Simulation summary

Ni3V (Pmmn) / DFT-LDA / unit cell volume (Z = 2) 83.46 Å³
BeSiP2 (I-42d) / r²SCAN / volume of the conventional unit cell 267.0 Å³ / number of atoms in the cell 16